Computed values

With rVV10, we obtain for Ge2SSe3 [P-3m1, trigonal] a unit cell volume of 275.1 Å³ and a number of atoms in the cell of 12. With GGA-PBEsol, we obtain for GaNbRhRu [P4mm, tetragonal] a unit cell volume (4 atoms) of 57.74 Å³ and a volume per atom of 14.44 Å³. Calculations on CdCu16Mg3Ta4 [P-43m, cubic] with GGA-PBEsol yield a unit cell volume of 322.4 Å³ and a number of formula units Z of 1. Calculations on Co3Mn4 [R-3, rhombohedral] with r2SCAN meta-GGA yield a unit cell volume (hexagonal axes, 42 atoms) of 499.4 Å³ and a volume per atom of 11.89 Å³. With r2SCAN meta-GGA, we obtain for BaRhRuSb2 [P4/nmm, tetragonal] a unit cell volume of 249.8 Å³, a number of formula units Z of 2 and a volume per atom of 24.98 Å³. With DFT-LDA, we obtain for CSi3 [C2/m] a unit cell volume of 234.4 Å³ and a number of atoms in the cell of 16. Calculations on Br2I4Li5Na [Cmmm, orthorhombic] with GGA-PBEsol yield a unit cell volume (Z = 2) of 599.8 Å³. Calculations on Pd4In3 [R-3] with r²SCAN+SOC yield a unit cell volume (hexagonal axes) of 719.3 Å³, a number of formula units Z of 6 and a volume per atom of 17.13 Å³. Calculations on ZnAl2Se4 [I4122] with r2SCAN meta-GGA yield a unit cell volume (28 atoms) of 748.7 Å³. Calculations on AgBaInSn2 [Imm2, orthorhombic] with HSE06 hybrid DFT yield a unit cell volume (10 atoms) of 288.3 Å³ and a volume per atom of 28.83 Å³. With GGA-PBEsol, we obtain for PRuTh [P63/mmc, hexagonal] a unit cell volume of 114.4 Å³ and a number of atoms in the cell of 6. With r2SCAN meta-GGA, we obtain for COSc2 [P4/mmm, tetragonal] a unit cell volume (Z = 1) of 47.24 Å³ and a volume per atom of 11.81 Å³. With r2SCAN meta-GGA, we obtain for strontium thiocyanate [C2/m, monoclinic] a unit cell volume (14 atoms) of 280.8 Å³. With GGA-PBEsol, we obtain for B2 AlPd a unit cell volume (2 atoms) of 28.15 Å³ and a volume per atom of 14.08 Å³. Calculations on AlInMgS4 [I-4, tetragonal] with PET-OMAD-S (machine-learned potential) yield a unit cell volume of 328.2 Å³, a number of atoms in the cell of 14 and a volume per atom of 23.44 Å³. With r2SCAN meta-GGA, we obtain for CuMo3S4 [P-1, triclinic] a unit cell volume of 273.6 Å³ and a number of atoms in the cell of 16. With r²SCAN+rVV10, we obtain for α-N2SZr2 a unit cell volume of 72.45 Å³ and a number of formula units Z of 1. Calculations on Y2HfAs3 [P-3m1] with GGA-PBEsol yield a unit cell volume (6 atoms) of 131.9 Å³. Calculations on SbSn2Te4 [Cmmm, orthorhombic] with r²SCAN+rVV10 yield a unit cell volume (14 atoms) of 462.0 Å³. Calculations on Ba2O4Sc [I4/mmm, tetragonal] with TM yield a unit cell volume (Z = 2) of 231.4 Å³. Calculations on Cu2SnSr [P63/mmc, hexagonal] with rev-vdW-DF2 yield a unit cell volume of 185.6 Å³, a number of formula units Z of 2 and a volume per atom of 23.19 Å³. With PET-MAD-S 1.6 (machine-learned potential), we obtain for PbCd4Se5 [Imm2] a unit cell volume of 615.4 Å³, a number of atoms in the cell of 20 and a volume per atom of 30.77 Å³. Calculations on Ca2Ge3HfPt4 [P-4m2, tetragonal] with r2SCAN meta-GGA yield a unit cell volume of 191.5 Å³ and a number of formula units Z of 1. With r²SCAN+U, we obtain for Co2Cs5F12 [P4/m, tetragonal] a unit cell volume of 380.0 Å³ and a number of atoms in the cell of 19. With r2SCAN meta-GGA, we obtain for S4Se6Si5 [I-4, tetragonal] a unit cell volume of 1087 Å³ and a number of atoms in the cell of 30. Calculations on AlFe8Ta2Ti [P3m1, trigonal] with r2SCAN meta-GGA yield a unit cell volume of 157.4 Å³ and a number of atoms in the cell of 12. Calculations on chalcopyrite CuGaS2 [I-42d] with PET-OMat-S (machine-learned potential) yield a unit cell volume of 305.7 Å³ and a number of formula units Z of 4. With r²SCAN+rVV10, we obtain for P2Se6Te [R3, rhombohedral] a unit cell volume (hexagonal axes, 27 atoms) of 724.4 Å³ and a volume per atom of 26.83 Å³. With r2SCAN meta-GGA, we obtain for WMoBC [Cmcm] a unit cell volume of 165.6 Å³ and a number of atoms in the cell of 16. With GGA-PBEsol, we obtain for BGaTi3 [Cmcm, orthorhombic] a unit cell volume (20 atoms) of 287.9 Å³. With r2SCAN meta-GGA, we obtain for O48Pb15PoZr16 [Cm, monoclinic] a unit cell volume of 2310 Å³ and a number of atoms in the cell of 160. Calculations on Pb5SSe2Te2 [C2/m, monoclinic] with PET-MAD-S 1.6 (machine-learned potential) yield a unit cell volume of 622.3 Å³ and a number of formula units Z of 2.